First-principles data

[MACE-MPA-0 (machine-learned potential)] orthorhombic LaNNi₂Sb (Cmcm): cell volume V (20 atoms) = 329.6 Å³
[DFT (PBEsol)] RhPt4Al5 (P4/m): volume of the conventional unit cell (Z = 1) = 141.2 Å³
[r2SCAN+SOC] rhombohedral BaCu₂Sn (R3̄m): unit cell volume (hexagonal axes) = 297.9 Å³, number of formula units Z = 3
[PET-OMat-S+D3(BJ) (machine-learned potential)] tetragonal BeNaP (P4/nmm): volume of the unit cell = 89.65 Å³, number of atoms in the cell = 6
[r2SCAN meta-GGA] Zr2Co (I4/mcm): unit cell volume (Z = 4) = 220.6 Å³
[r2SCAN+rVV10] Th4GeAs3 (Pm-3m): conventional cell volume = 217.4 Å³, number of atoms in the cell = 8
[PBE+D3(BJ)] trigonal In₂S₂Se (P3̄m1): unit cell volume = 135.4 Å³, number of formula units Z = 1
[r2SCAN meta-GGA] PtZn7Cd (Fmm2): unit cell volume = 531.5 Å³, number of formula units Z = 4, volume per atom = 14.76 Å³